First-principles data

Formula	Symmetry	Case	Theory	Remark	Magnetic moment [μ_B/atom]
tetragonal Y2MoO5	P42/m, tetragonal	-	r²SCAN	-	0.0
cubic VFeCoGa	F-43m, cubic	under biaxial strain of +1.6% in the (001) plane	PBEsol+SOC	-	0.2
layered perovskite Sr2MoO4	I4/mmm, tetragonal	-	r²SCAN	-	0.0
tetragonal CaCu2GaS4	I-42m, tetragonal	-	r²SCAN	-	0.0
orthorhombic GdCoPbSi2	Aem2, orthorhombic	under an applied pressure of 10 GPa	HSE	-	1.4
tetragonal Ag2CdSiTe4	I-42m, tetragonal	-	HSE06+D3	-	0.0
Ba2Al3O6	I-43m	-	r²SCAN	-	0.0
LuMn2Ge2	I4/mmm	-	r²SCAN	-	0.0
monoclinic Gd11Y5O24	C2, monoclinic	-	r²SCAN	-	0.2
rhombohedral Sc2FeCo3	R-3m, rhombohedral	-	r²SCAN	-	0.8
Ba7MnTa16O48	P-31m	-	r²SCANh	the magnetic order is undecided	0.1
ZrWO5	Pbcm	-	r²SCAN+rVV10	-	0.0
tetragonal SrPbSe2	P4/mmm, tetragonal	-	r²SCAN+rVV10	-	0.0
monoclinic Ba4Si4O11	P21, monoclinic	-	r²SCAN	-	0.0
tetragonal EuCr2As2	I4/mmm, tetragonal	-	r²SCAN	-	0.0
cubic YNi4Pd	F-43m, cubic	-	r²SCAN	-	0.3
monoclinic V5Se4S4	C2/m, monoclinic	-	r²SCAN	-	0.7
tetragonal Sc4AgIn3	P4/mmm, tetragonal	-	r²SCAN	-	0.0
cubic V4SiSe8	F-43m, cubic	-	MS2	-	0.6
tetragonal CrCoPt6	P4mm, tetragonal	-	r²SCAN	-	0.0
tetragonal MgLa2CoCu	P4/mmm, tetragonal	in the MgLa2CoAg lattice	r²SCAN	-	0.0
monoclinic SrTiF5	C2/c, monoclinic	under an applied pressure of 6 GPa	r²SCAN	-	0.1
Rh5PtNi4	P3m1	-1.2% uniaxial strain along [0001]	HSE12	doubtful: the cells may be in different spin or electronic states, so their differences needn't come from the stated change	1.0
Magnéli phase V4O7	-	-	r²SCANh	-	0.5